Computed values

ordered Zr0.5Ti0.5N (C2/m, monoclinic)
functional: PET-MAD-S 1.6 (machine-learned potential)
conventional cell volume (24 atoms): 261.2 Å³

Co2GeNd (Pnma, orthorhombic)
functional: PBE
conventional cell volume: 268.6 Å³
number of atoms in the cell: 16

TaTiW2 (P4mm, tetragonal)
functional: AM05
conventional cell volume: 64.06 Å³
number of formula units Z: 1
volume per atom: 16.02 Å³

Al3B5Sb8 (Imm2, orthorhombic)
functional: rev-vdW-DF2
conventional cell volume (32 atoms): 786.5 Å³